Computed values

Calculations on KGaI4 [P21/c] with r2SCAN+rVV10 yield a size of the Ga NMR quadrupolar coupling CQ of 3.22 MHz and a highest NQR transition frequency for Ga of 1.68 MHz.

With HISS, we obtain for Be5NbO6 [C2/m] (remark: doubtful: a missing or small moment may come from starting with too little spin, or none) a D(E) averaged from about 0.4 eV below to about 0.4 eV above EF of 0.207 states/eV per atom.